## orthorhombic Mg2IrZn (space group Cmcm)
r²SCAN results
resistivity times mean free path along worst axis: 28.3 ×10⁻¹⁶ Ω m²

## cubic YAg4In (space group F-43m)
r²SCAN results
remark: metallic, and in good metals electrons carry most of the heat
bulk over shear modulus: 2.29
longitudinal sound speed: 4.07 km/s
transverse sound speed: 2.14 km/s
mean sound speed: 2.39 km/s
Debye temperature: 262 K
minimum lattice thermal conductivity: 0.63 W/(m K)

## rhombohedral Ag6CrF12 (space group R-3)
r²SCAN results
mean Bader basin volume (Ag): 17.5 Å³
mean Bader basin volume (Cr): 7.1 Å³
mean Bader basin volume (F): 13.3 Å³

## triclinic C22H12MnO8 (space group P-1)
HSE06 results
calculated band gap: 3.2 eV